| formula | space group | theory | λ_dip (reflectance) [nm] | reflectance R(λ_dip) [%] |
|---|---|---|---|---|
| ordered Co3Ge0.5Si0.5 | P4/mmm, #123 | r2SCAN | 430 | 40 |